Compound, Symmetry, Theory, Remark, Result
triclinic Sr2GeSi7O18, "P1, #1", r2SCAN, -, unit cell volume 388.1 Å³; number of atoms in the cell 28
trigonal gallium aluminum antimonide GaAlSb2, "P3m1, #156", r2SCAN, -, unit cell volume 349.8 Å³; number of atoms in the cell 12; volume per atom 29.15 Å³
IrGe, P213, MACE-MPA-0 (machine-learned potential), -, unit cell volume 117.4 Å³; number of formula units Z 4; volume per atom 14.68 Å³
hexagonal Na3Sr3P2Sb, "P-62m, #189", r2SCAN, -, unit cell volume (Z = 1) 245.7 Å³
tetragonal Ti4Rh intermetallic, "I4/mmm, #139", PBE, -, unit cell volume (Z = 2) 162.6 Å³
rhombohedral cesium sodium antimonide CsNa2Sb, "R3m, #160", PBEsol, -, "unit cell volume (hexagonal axes, Z = 3) 499.8 Å³"
tetragonal Fe2CoNi2 intermetallic, "I4mm, #107", PBEsol, -, unit cell volume (10 atoms) 107.3 Å³
orthorhombic cobalt rhenium sulfide CoReS4, "Cmmm, #65", PBEsol, -, unit cell volume (12 atoms) 194.3 Å³; volume per atom 16.19 Å³
orthorhombic SrPdIn2Ga2 intermetallic, "Cmc2_1, #36", r2SCAN, -, unit cell volume (Z = 4) 537.5 Å³
monoclinic scandium aluminum nitride ScAl3N4, "Cm, #8", PET-OMat-S+D3(BJ) (machine-learned potential), -, unit cell volume 361.3 Å³; number of formula units Z 4
tetragonal Li8Zn4GaGe2VS16, "P-42m, #111", r²SCAN+rVV10, -, unit cell volume 623.7 Å³; number of formula units Z 1; volume per atom 19.49 Å³
monoclinic La2Cu2CSi2, "C2/m, #12", r2SCAN, -, unit cell volume 252.9 Å³; number of atoms in the cell 14
rhombohedral sodium scandium oxide NaScO2, "R-3m, #166", PBEsol, -, unit cell volume (hexagonal axes) 168.8 Å³; number of formula units Z 3; volume per atom 14.07 Å³
V3Ag4, Fmmm, PBEsol, "doubtful: the cells may differ in a second way, such as a distortion that only some of them made, so their differences needn't come from the stated change", unit cell volume (Z = 4) 425.5 Å³; volume per atom 15.20 Å³
tetragonal lutetium uranium copper silicide LuUCu4Si4, "P4/mmm, #123", r2SCAN, -, unit cell volume 154.2 Å³; number of atoms in the cell 10
orthorhombic SnGe3Te4, "Cmmm, #65", SevenNet-0 (machine-learned potential), -, unit cell volume 455.9 Å³; number of formula units Z 2